Computed values

With HSE06 hybrid DFT, we obtain for Ta3Nb3B8 (No. 2) a unit cell volume of 144.1 Å³ and a number of formula units Z of 1.
With HSE06 hybrid DFT, we obtain for TaNbAsP (No. 44) a unit cell volume of 131.1 Å³ and a number of formula units Z of 2.
With DFT (PBEsol), we obtain for FrNaS (Cmcm) a unit cell volume of 421.5 Å³, a number of atoms in the cell of 12 and a volume per atom of 35.13 Å³.
Calculations on Zr3Pd2PtAl3 (No. 189) with r2SCAN meta-GGA yield a unit cell volume (Z = 1) of 159.8 Å³.
With r2SCAN meta-GGA, we obtain for Li2CuMn3N3 (No. 59) a unit cell volume of 197.5 Å³, a number of atoms in the cell of 18 and a volume per atom of 10.97 Å³.
With DFT (PBEsol), we obtain for ordered AgTa0.5Nb0.5O3 (No. 123) a unit cell volume (10 atoms) of 123.3 Å³ and a volume per atom of 12.33 Å³.
Calculations on CsInBrF2 (No. 44) with PET-MAD-S 1.6 (machine-learned potential) yield a unit cell volume of 531.0 Å³ and a number of atoms in the cell of 20.
With r2SCAN meta-GGA, we obtain for CuZn2AlS4 (Pc) a unit cell volume of 303.7 Å³, a number of formula units Z of 2 and a volume per atom of 18.98 Å³.
With PET-MAD-S 1.6 (machine-learned potential), we obtain for Ti2HfCN2 (Imm2) a unit cell volume (Z = 2) of 126.6 Å³ and a volume per atom of 10.55 Å³.
Calculations on KLaO2 (No. 166) with r2SCAN meta-GGA yield a unit cell volume (hexagonal axes) of 223.2 Å³ and a number of formula units Z of 3.
Calculations on Zn3Al2Te6 (No. 5) with r2SCAN+rVV10 yield a unit cell volume of 651.2 Å³, a number of formula units Z of 2 and a volume per atom of 29.60 Å³.
With r2SCAN meta-GGA, we obtain for TiC2O6 (No. 21) a unit cell volume of 203.1 Å³ and a number of formula units Z of 2.
With r2SCAN+rVV10, we obtain for K3PaSe4 (No. 63) a unit cell volume (Z = 4) of 1010 Å³.
With MACE-MPA-0 (machine-learned potential), we obtain for SnGe2Se3 (No. 12) a unit cell volume of 581.2 Å³ and a number of atoms in the cell of 24.
Calculations on VNbO4 (No. 65) with DFT (PBEsol) yield a unit cell volume of 129.2 Å³ and a number of atoms in the cell of 12.
With DFT (PBE), we obtain for ordered Hf0.5Zr0.5O2 (No. 50) a unit cell volume of 136.6 Å³ and a number of atoms in the cell of 12.